According to DFT-r2SCAN, Cr4Se3S3 (R3) has a hull distance of 11 meV atom⁻¹, a cohesive energy Ec of 3.97 eV per atom and a theoretical density of 4.81 g cm⁻³.
According to DFT-r2SCAN, Li2LaIrH8 (P-3) has a hull distance of 7 meV atom⁻¹, a cohesive energy Ec of 3.32 eV per atom, a theoretical density of 5.21 g cm⁻³ and a ΔEf with SOC of -0.576 eV per atom.
According to DFT-r2SCAN, InCr5Se8 (Cm) has a hull distance of 15 meV atom⁻¹, a cohesive energy Ec of 3.65 eV per atom and a theoretical density of 5.48 g cm⁻³.
At the DFT-r2SCAN level, Li10N3Cl (P-6m2) shows a hull distance of 17 meV atom⁻¹, a cohesive energy Ec of 2.91 eV per atom and a theoretical density of 1.38 g cm⁻³.
According to DFT-r2SCAN, SrAg2SnS4 (I222) has a hull distance of 0.0 meV atom⁻¹, a cohesive energy Ec of 3.70 eV per atom, a theoretical density of 4.75 g cm⁻³ and a ΔEf with SOC of -0.872 eV per atom.
At the DFT-r2SCAN level, La3CuO2S3 (Pnma) shows a hull distance of 0.0 meV atom⁻¹, a cohesive energy Ec of 6.05 eV per atom and a theoretical density of 5.81 g cm⁻³.
According to r2SCAN+rVV10, Rb3Y3PuTe8 (R-3m) has a hull distance of 44 meV atom⁻¹, a cohesive energy Ec of 4.15 eV per atom, a theoretical density of 5.09 g cm⁻³ and a ΔEf with SOC of -1.529 eV per atom.
At the r2SCAN+rVV10 level, PbTmInCl6 (P-31c) (remark: 4f levels left out) shows a hull distance of 48 meV atom⁻¹, a theoretical density of 4.11 g cm⁻³ and a ΔEf with SOC of -1.841 eV per atom.
According to r2SCAN+U, Cs2MnSnO4 (I-4) has a hull distance of 31 meV atom⁻¹, a theoretical density of 5.13 g cm⁻³ and a ΔEf with SOC of -1.829 eV per atom.
According to r2SCAN+rVV10, VS2Br2 (C2/m) has a hull distance of 27 meV atom⁻¹, a cohesive energy Ec of 3.63 eV per atom and a theoretical density of 3.93 g cm⁻³.
Experimentally, GaN (wurtzite, P63mc) has a cohesive energy of 4.48 eV per atom. Experimentally, GaN (zincblende, wurtzite) has a density of 6.1 g/cm³ (300 K). At the DFT-r2SCAN level, GaN (P42/mnm) shows a hull distance of 56 meV atom⁻¹, a cohesive energy Ec of 4.41 eV per atom and a theoretical density of 5.84 g cm⁻³.
According to r2SCAN+U, CaNiSbO(PO4)2 (Pnma) has a hull distance of 94 meV atom⁻¹, a theoretical density of 4.10 g cm⁻³ and a ΔEf with SOC of -2.298 eV per atom.
According to DFT-r2SCAN, Eu2SiO4(CO3) (P-1) has a hull distance of 0.0 meV atom⁻¹, a cohesive energy Ec of 6.10 eV per atom and a theoretical density of 5.76 g cm⁻³.
At the r2SCAN+rVV10 level, ZrSnSe2S2 (Pmn21) shows a hull distance of 91 meV atom⁻¹, a cohesive energy Ec of 4.53 eV per atom, a theoretical density of 4.79 g cm⁻³ and a ΔEf with SOC of -1.027 eV per atom.
According to DFT-r2SCAN, AgSnTeO6 (C2/c) has a hull distance of 40 meV atom⁻¹, a cohesive energy Ec of 3.89 eV per atom, a theoretical density of 6.41 g cm⁻³ and a ΔEf with SOC of -1.057 eV per atom.
At the r2SCAN+rVV10 level, CuSb2F8 (C2/m) shows a hull distance of 73 meV atom⁻¹, a cohesive energy Ec of 3.79 eV per atom, a theoretical density of 4.62 g cm⁻³ and a ΔEf with SOC of -2.249 eV per atom.